1. Li2PdH2 [I4/mmm]: DFT-r2SCAN volume-normalised absorption cross-section of a small spherical particle in water over 400–700 nm 42 μm²/μm³, volume-normalised absorption cross-section of a small spherical particle in water over 700–1350 nm 3.3 μm²/μm³